Simulation summary

When CrBaNaCl6 in No. 149 is calculated with r2SCAN+U+rVV10, the distance to the next valence band of its spin is 0.00 eV.
We ran r2SCAN+U+rVV10 on TlBiNiCl6 in P312 and found that its distance to the next valence band of its spin is 0.08 eV.
When TlNpS2Cl in P21/m is calculated with r2SCAN+rVV10, the distance to the next valence band of its spin is 0.00 eV.
When Ag2MnGeTe4 in Pmn21 is calculated with r2SCAN+rVV10, the distance to the next valence band of its spin is 0.13 eV.
We ran r2SCAN on Os2LiCsO8 in No. 12 and found that its distance to the next valence band of its spin is 0.00 eV.
We ran r2SCAN+U on FeSeO4 in Pmn21 and found that its distance to the next valence band of its spin is 0.00 eV.
We ran r2SCAN on PdCuP2O7 in No. 5 and found that its distance to the next valence band of its spin is 0.00 eV.
We ran r2SCAN on NpSrO3 in No. 74 and found that its distance to the next valence band of its spin is 0.00 eV.
We ran r2SCAN on Sn5MnCo4Cu10S20 in No. 82 and found that its distance to the next valence band of its spin is 0.00 eV.
We ran r2SCAN on PaCr2NaO8 in No. 119 and found that its distance to the next valence band of its spin is 0.00 eV.
We ran r2SCAN on SnMnCu2Se2S2 in No. 5 and found that its distance to the next valence band of its spin is 0.00 eV.
When FeSc7Br12 in R-3 is calculated with r2SCAN+rVV10, the distance to the next valence band of its spin is 0.00 eV.
We ran r2SCAN+rVV10 on OsCsCl6 in No. 166 and found that its distance to the next valence band of its spin is 0.00 eV.
When LiY2FeO6 in R-3 is calculated with r2SCAN+U, the distance to the next valence band of its spin is 0.35 eV.
We ran r2SCAN on Cr2PaIO8 in Cmmm and found that its distance to the next valence band of its spin is 0.38 eV.
When PdY7Br12 in No. 148 is calculated with r2SCAN+rVV10, the distance to the next valence band of its spin is 0.08 eV.
We ran r2SCAN on NaOs(PO4)2 in C2/m and found that its distance to the next valence band of its spin is 0.05 eV.
When SnMnK2Cl6 in No. 2 is calculated with r2SCAN+U+rVV10, the distance to the next valence band of its spin is 0.32 eV.
We ran r2SCAN on MnBiS2Br in No. 12 and found that its distance to the next valence band of its spin is 0.14 eV.
We ran r2SCAN+U on Ti5Ba2O9 in No. 25 and found that its distance to the next valence band of its spin is 0.20 eV.
We ran r2SCAN on K3Sr2RuO6 in C2/m and found that its distance to the next valence band of its spin is 0.00 eV.
We ran r2SCAN on CrScN2 in No. 166 and found that its distance to the next valence band of its spin is 0.26 eV.
When Cr3GaLi4O8 in No. 10 is calculated with r2SCAN+U, the distance to the next valence band of its spin is 0.11 eV.
When Rb3K2UO6 in C2/m is calculated with r2SCAN, the distance to the next valence band of its spin is 0.00 eV.
When Np2MnTl2S6 in No. 12 is calculated with r2SCAN+rVV10, the distance to the next valence band of its spin is 0.10 eV.
When NpRb3Sb2Te6 in No. 12 is calculated with r2SCAN+rVV10, the distance to the next valence band of its spin is 0.04 eV.
When NiTe6O13 in R-3 is calculated with r2SCAN+U, the distance to the next valence band of its spin is 0.00 eV.
When Rb2Er2PaTe6 in C2/m is calculated with r2SCAN+rVV10, the distance to the next valence band of its spin is 0.96 eV and the distance to the valence top of the other spin is 0.84 eV.
When Ac2CeTl3Se6 in No. 12 is calculated with r2SCAN+rVV10, the distance to the next valence band of its spin is 0.67 eV and the distance to the valence top of the other spin is 0.63 eV.
When CeLa2K3S6 in No. 12 is calculated with r2SCAN+rVV10, the distance to the next valence band of its spin is 2.06 eV and the distance to the valence top of the other spin is 2.04 eV.
We ran r2SCAN on ReLi5O5 in No. 12 and found that its distance to the next valence band of its spin is 0.06 eV.
We ran r2SCAN on Eu2RbF7 in No. 65 and found that its distance to the next valence band of its spin is 0.01 eV and its distance to the valence top of the other spin is 0.05 eV.